Computed values

Within r²SCAN, Na3NpO4(OH)2 (space group Fdd2) is found to have an energy above hull of 5 meV/atom, a cohesive energy of 4.50 eV/atom, a density of 4.42 g/cm³ and a formation energy with spin-orbit coupling of -2.088 eV/atom.
Within r²SCAN+U, NiH2F6 (space group C2/c) is found to have an energy above hull of 69 meV/atom and a density of 3.06 g/cm³.
K2Sb(SO4)F3 (space group P212121) was studied in r²SCAN, where its energy above hull equals 0.0 meV/atom, its cohesive energy equals 4.16 eV/atom, its density equals 3.26 g/cm³ and its formation energy with spin-orbit coupling equals -2.228 eV/atom.
Within r²SCAN+rVV10, KSbSiS4 (space group P21/c) is found to have an energy above hull of 0.0 meV/atom, a cohesive energy of 3.84 eV/atom, a density of 2.95 g/cm³ and a formation energy with spin-orbit coupling of -0.862 eV/atom.
Na3InCr2S6 (space group C2/m) was studied in r²SCAN, where its energy above hull equals 17 meV/atom, its cohesive energy equals 3.73 eV/atom and its density equals 3.51 g/cm³.
Within r²SCAN+rVV10, BiCl3 (bismuth chloride) (space group P-31m) is found to have an energy above hull of 33 meV/atom, a cohesive energy of 2.82 eV/atom, a density of 4.23 g/cm³ and a formation energy with spin-orbit coupling of -1.087 eV/atom. As measured, BiCl3 (Pna21) has a cohesive energy of 951.2 kJ/mol, or 2.465 eV per atom (298 K, standard enthalpy of atomisation) and a density of 4.75 g/cm³ (given as specific gravity). As measured, BiCl3 (phase not stated) has a formation enthalpy of -379.1 kJ/mol (298 K).
Within r²SCAN, LaSiBO5 stillwellite (space group P31) is found to have an energy above hull of 0.0 meV/atom, a cohesive energy of 6.87 eV/atom and a density of 4.64 g/cm³.
Ti2Ru3As2 (space group R3m) was studied in r²SCAN, where its energy above hull equals 29 meV/atom, its cohesive energy equals 5.54 eV/atom and its density equals 8.66 g/cm³.
Ca4AsI5 (space group C2/m) was studied in r²SCAN+rVV10, where its energy above hull equals 8 meV/atom, its cohesive energy equals 3.70 eV/atom, its density equals 4.04 g/cm³ and its formation energy with spin-orbit coupling equals -1.768 eV/atom.
Cm2BrCl5 (space group Pm) was studied in r²SCAN+rVV10, where its energy above hull equals 4 meV/atom, its cohesive energy equals 4.57 eV/atom, its density equals 6.17 g/cm³, its net moment equals 0.00 μB per formula unit and its formation energy with spin-orbit coupling equals -2.504 eV/atom.
Al5C3N (space group P63/mmc) was studied in r²SCAN, where its energy above hull equals 47 meV/atom, its cohesive energy equals 5.55 eV/atom and its density equals 3.08 g/cm³. As measured, Al5C3N (P63mc) has a density of 3.039 g/cm³ (X-ray density, X-ray diffraction).
C22H30N4O6 (space group P-1) was studied in r²SCAN+rVV10, where its energy above hull equals 173 meV/atom, its cohesive energy equals 4.72 eV/atom and its density equals 1.41 g/cm³.
Within r²SCAN+U, CaBiPuO6 (space group P-31c) is found to have an energy above hull of 147 meV/atom and a density of 7.14 g/cm³.
TlZn4Sb3O12 (space group R3) was studied in r²SCAN, where its energy above hull equals 0.0 meV/atom, its cohesive energy equals 4.05 eV/atom, its density equals 6.71 g/cm³ and its formation energy with spin-orbit coupling equals -1.552 eV/atom.
MgCd2S3 (space group Imm2) was studied in r²SCAN, where its energy above hull equals 12 meV/atom, its cohesive energy equals 3.21 eV/atom and its density equals 3.91 g/cm³.
Within r²SCAN+U, NaLi2CeI6 (space group R3) is found to have an energy above hull of 27 meV/atom and a density of 4.22 g/cm³.
Within r²SCAN+U, Ra6PuO8 (space group Fm-3m) is found to have an energy above hull of 35 meV/atom and a density of 8.15 g/cm³.
Within r²SCAN, Ca2ZnAs2 (space group Cmc21) is found to have an energy above hull of 0.0 meV/atom, a cohesive energy of 3.44 eV/atom and a density of 4.14 g/cm³.
Within r²SCAN, CuZnGaSe3 (space group Cm) is found to have an energy above hull of 15 meV/atom, a cohesive energy of 3.28 eV/atom and a density of 5.44 g/cm³.
C2H12BI3N2 (space group P21/m) was studied in r²SCAN+rVV10, where its energy above hull equals 112 meV/atom, its cohesive energy equals 3.50 eV/atom, its density equals 2.81 g/cm³ and its formation energy with spin-orbit coupling equals -0.311 eV/atom.
Within r²SCAN, Ag3RuF6 (space group P21/c) is found to have an energy above hull of 41 meV/atom, a cohesive energy of 3.48 eV/atom and a density of 6.32 g/cm³.
Within r²SCAN+rVV10, AcMg3P3 (space group R-3) is found to have an energy above hull of 39 meV/atom, a cohesive energy of 3.89 eV/atom, a density of 3.74 g/cm³ and a formation energy with spin-orbit coupling of -1.039 eV/atom.
Within r²SCAN+rVV10, C8H8N8O7 (space group P-1) is found to have an energy above hull of 524 meV/atom, a cohesive energy of 4.61 eV/atom and a density of 1.82 g/cm³.
Within r²SCAN+rVV10, C26H34I2N6Ni (space group P-1) is found to have an energy above hull of 194 meV/atom, a cohesive energy of 4.63 eV/atom, a density of 1.80 g/cm³ and a formation energy with spin-orbit coupling of -0.042 eV/atom.
La2BeGa2O7 (space group P-421m) was studied in r²SCAN, where its energy above hull equals 46 meV/atom, its cohesive energy equals 6.02 eV/atom and its density equals 5.62 g/cm³.
Within r²SCAN, LiBaMg2AlSi3O10F2 (space group P1) is found to have an energy above hull of 7 meV/atom, a cohesive energy of 5.97 eV/atom and a density of 3.51 g/cm³.
Ba2SeS (space group I41/amd) was studied in r²SCAN+rVV10, where its energy above hull equals 7 meV/atom, its cohesive energy equals 4.97 eV/atom and its density equals 4.66 g/cm³.
GdCrPoO6 (space group P-31c) was studied in r²SCAN, where its energy above hull equals 140 meV/atom, its cohesive energy equals 5.06 eV/atom, its density equals 7.19 g/cm³ and its formation energy with spin-orbit coupling equals -2.006 eV/atom.
CsKNi(CN)4 (space group C2/c) was studied in r²SCAN, where its energy above hull equals 63 meV/atom, its cohesive energy equals 5.28 eV/atom and its density equals 2.60 g/cm³.
Within r²SCAN+rVV10, C12H12B2N4 (space group P21/c) is found to have an energy above hull of 190 meV/atom, a cohesive energy of 5.24 eV/atom and a density of 1.42 g/cm³.
Within r²SCAN+U, Sr2UF8 (space group C2/m) is found to have an energy above hull of 16 meV/atom and a density of 6.18 g/cm³.
FrCaBO3 (space group P213) was studied in r²SCAN, where its energy above hull equals 0.0 meV/atom, its density equals 4.82 g/cm³ and its formation energy with spin-orbit coupling equals -2.749 eV/atom.